Simulation summary

Sc$_2$PtSb in Amm2; r²SCAN; 450 nm reflectance: 45 %; 550 nm reflectance: 53 %; 633 nm reflectance: 49 %; 650 nm reflectance: 47 %
anti-CdI2-type Ti2O in P-3m1; r²SCAN; 450 nm reflectance: 44 %; 550 nm reflectance: 50 %; 633 nm reflectance: 53 %; 650 nm reflectance: 53 %
Y$_2$IrAuGa$_4$ in Amm2; r²SCAN; 450 nm reflectance: 47 %; 550 nm reflectance: 52 %; 633 nm reflectance: 53 %; 650 nm reflectance: 52 %
IrCu2Ga8 in C2/m; r²SCAN; 450 nm reflectance: 67 %; 550 nm reflectance: 67 %; 633 nm reflectance: 67 %; 650 nm reflectance: 67 %
YAu4Sn2 in R-3m; r²SCAN; 450 nm reflectance: 47 %; 550 nm reflectance: 68 %; 633 nm reflectance: 76 %; 650 nm reflectance: 77 %
Nb$_5$PdAu$_4$ in P4/mmm; r²SCAN; 450 nm reflectance: 50 %; 550 nm reflectance: 57 %; 633 nm reflectance: 61 %; 650 nm reflectance: 62 %
LaScIn$_6$ in P4/mmm; r²SCAN; 450 nm reflectance: 65 %; 550 nm reflectance: 71 %; 633 nm reflectance: 72 %; 650 nm reflectance: 72 %
LaPt$_2$Ga in Pnma; r²SCAN; 450 nm reflectance: 49 %; 550 nm reflectance: 54 %; 633 nm reflectance: 57 %; 650 nm reflectance: 57 %
CaIn$_4$Ga$_2$ in P4/nbm; r²SCAN; 450 nm reflectance: 72 %; 550 nm reflectance: 67 %; 633 nm reflectance: 66 %; 650 nm reflectance: 66 %
CaPdCuGe2 in I-4m2; r²SCAN; 450 nm reflectance: 38 %; 550 nm reflectance: 43 %; 633 nm reflectance: 53 %; 650 nm reflectance: 53 %
SrAgGa$_4$ in Cmcm; r²SCAN; 450 nm reflectance: 70 %; 550 nm reflectance: 74 %; 633 nm reflectance: 73 %; 650 nm reflectance: 73 %
Bi2ZnO6 in P42/mnm; r²SCAN; 450 nm reflectance: 22 %; 550 nm reflectance: 21 %; 633 nm reflectance: 21 %; 650 nm reflectance: 21 %
BaSrPdAg in F-43m; r²SCAN; 450 nm reflectance: 50 %; 550 nm reflectance: 47 %; 633 nm reflectance: 46 %; 650 nm reflectance: 47 %
Ca$_3$Pt$_4$Zn$_7$ in C2/m; r²SCAN; 450 nm reflectance: 55 %; 550 nm reflectance: 66 %; 633 nm reflectance: 72 %; 650 nm reflectance: 72 %
Hf2TaCo2 in Immm; r²SCAN; 450 nm reflectance: 56 %; 550 nm reflectance: 60 %; 633 nm reflectance: 59 %; 650 nm reflectance: 60 %
La$_6$C$_2$NF$_3$ in C2/m; r²SCAN; 450 nm reflectance: 19 %; 550 nm reflectance: 20 %; 633 nm reflectance: 21 %; 650 nm reflectance: 23 %